Calculated properties

We ran CHGNet 0.3.0 (machine-learned potential) on NaRb3H4 (Pmmm) and found that its volume of the conventional unit cell is 188.1 Å³ and its number of atoms in the cell is 8. We ran PET-OMat-S (machine-learned potential) on ordered Mg3Sb1.5As0.5 (R-3m) and found that its volume of the conventional unit cell (hexagonal axes, 30 atoms) is 844.9 Å³. We ran r2SCAN on Ti3Fe5RuGe3 (Imm2) and found that its volume of the conventional unit cell (24 atoms) is 292.0 Å³. We ran PBEsol on half-Heusler TiCoAs (F-43m) and found that its volume of the conventional unit cell (12 atoms) is 169.8 Å³. We ran r2SCAN+U on CaFeF6 (P-1) and found that its volume of the conventional unit cell is 110.2 Å³, its number of formula units Z is 1 and its volume per atom is 13.78 Å³. We ran r2SCAN+rVV10 on Rb2Sn2O3 (I213) and found that its volume of the conventional unit cell is 629.4 Å³ and its number of formula units Z is 4. When CuN2Na5 (I4/mmm) is calculated with MACE-MPA-0 (machine-learned potential), the volume of the conventional unit cell (16 atoms) is 376.7 Å³. We ran MACE-MPA-0 (machine-learned potential) on CuW (P4/mmm) and found that its volume of the conventional unit cell is 27.97 Å³, its number of formula units Z is 1 and its volume per atom is 13.98 Å³. When F2I2NaY (Pmma) is calculated with HSE06+D3, the volume of the conventional unit cell is 266.6 Å³ and the number of atoms in the cell is 12. We ran r2SCAN on Ac4GeSe3 (I4/mmm) and found that its volume of the conventional unit cell is 521.3 Å³, its number of formula units Z is 2 and its volume per atom is 32.58 Å³. When arsenopyrite-type cobalt diantimonide is calculated with r2SCAN, the volume of the conventional unit cell is 240.5 Å³ and the number of formula units Z is 4. We ran BEEF-vdW on CGa2V6 (P4/mmm) and found that its volume of the conventional unit cell is 116.4 Å³ and its number of atoms in the cell is 9. When HgBa2CuO4 (P4/mmm) is calculated with PET-OMat-S (machine-learned potential), the volume of the conventional unit cell is 151.7 Å³, the number of atoms in the cell is 8 and the volume per atom is 18.97 Å³. We ran r2SCAN on CuFe2S4 (R3m) and found that its volume of the conventional unit cell (hexagonal axes) is 652.7 Å³, its number of atoms in the cell is 42 and its volume per atom is 15.54 Å³. When cubic Laves phase Fe2Np is calculated with PBE, the volume of the conventional unit cell (Z = 8) is 346.8 Å³. We ran r2SCAN on BIn2 (P21/c) and found that its volume of the conventional unit cell (Z = 24) is 1503 Å³. We ran PBEsol on AgCu2GaTe4 (I-42m) and found that its volume of the conventional unit cell is 428.3 Å³ and its number of atoms in the cell is 16. We ran PBEsol on Mg2SSe (P4/mmm) and found that its volume of the conventional unit cell is 75.23 Å³ and its number of formula units Z is 1. When Ca2ZnNSb (P21/m) is calculated with PBEsol, the volume of the conventional unit cell (Z = 2) is 213.1 Å³. We ran r2SCAN on O7RaU2 (I41/amd) and found that its volume of the conventional unit cell is 629.6 Å³, its number of formula units Z is 4 and its volume per atom is 15.74 Å³. When magnesium aluminum oxide (MgAl2O4) (Imma) is calculated with LDA, the volume of the conventional unit cell is 254.5 Å³ and the number of atoms in the cell is 28. We ran r2SCAN on Ba3InO (Pm-3m) and found that its volume of the conventional unit cell (5 atoms) is 166.8 Å³. We ran r2SCAN on CsN16Si8Ta3W (P-6m2) and found that its volume of the conventional unit cell is 383.1 Å³ and its number of formula units Z is 1. We ran PBE on BrKO3 (R3m) and found that its volume of the conventional unit cell (hexagonal axes) is 278.5 Å³ and its number of atoms in the cell is 15.